Computed values

At the r²SCAN+rVV10 level, ordered Cs1.5Na0.5Se (space group Ibam) shows an electron density of states mass of 0.32 m_e, an effective density of conduction states at 300 K of 4.5e+18 per cm³, a distance to the next conduction band of 0.60 eV, a hole mass of 3.4 m_e, a hole density of states mass of 6.2 m_e and an effective density of valence states at 300 K of 3.9e+20 per cm³.

According to r²SCAN, InGa2N3 (space group Cmc21) has an electron density of states mass of 0.14 m_e, an effective density of conduction states at 300 K of 1.3e+18 per cm³, a distance to the next conduction band of 2.58 eV, a hole mass of 1.5 m_e, a hole density of states mass of 2.3 m_e and an effective density of valence states at 300 K of 8.9e+19 per cm³.

According to r²SCAN, PbTi2O6 (space group C2/m) has an electron density of states mass of 0.77 m_e, an effective density of conduction states at 300 K of 1.7e+19 per cm³, a distance to the next conduction band of 2.27 eV, a hole mass of 1.8 m_e, a hole density of states mass of 6.6 m_e and an effective density of valence states at 300 K of 4.2e+20 per cm³.

At the r²SCAN level, tribarium tungstate (Ba3WO6) (space group P1) shows an electron density of states mass of 2.6 m_e, an effective density of conduction states at 300 K of 1e+20 per cm³, a distance to the next conduction band of 0.04 eV, a hole density of states mass of 17 m_e, an effective density of valence states at 300 K of 1.8e+21 per cm³ and a distance to the next valence band of 0.00 eV.

According to r²SCAN+rVV10, B18H16S2 (space group P21/c) has an electron density of states mass of 9.1 m_e, an effective density of conduction states at 300 K of 6.9e+20 per cm³, a distance to the next conduction band of 0.00 eV, a hole mass of 8.8 m_e, a hole density of states mass of 10 m_e and an effective density of valence states at 300 K of 7.9e+20 per cm³.

At the r²SCAN+rVV10 level, NaBa2AcTe4 (space group P2/m) shows an electron density of states mass of 0.61 m_e, an effective density of conduction states at 300 K of 1.2e+19 per cm³, a distance to the next conduction band of 1.59 eV, a hole mass of 1.1 m_e, a hole density of states mass of 2.1 m_e and an effective density of valence states at 300 K of 7.6e+19 per cm³.

At the r²SCAN level, Ca2MgN2 (space group P21/c) shows an electron density of states mass of 0.30 m_e, an effective density of conduction states at 300 K of 4.2e+18 per cm³, a distance to the next conduction band of 1.14 eV, a hole mass of 1.5 m_e, a hole density of states mass of 2.4 m_e and an effective density of valence states at 300 K of 9.3e+19 per cm³.

According to r²SCAN+rVV10, magnesium fluorosulfate (MgS2O6F2) (space group P-3) has an electron density of states mass of 0.60 m_e, an effective density of conduction states at 300 K of 1.2e+19 per cm³, a distance to the next conduction band of 1.61 eV, a hole mass of 14 m_e, a hole density of states mass of 32 m_e and an effective density of valence states at 300 K of 4.5e+21 per cm³.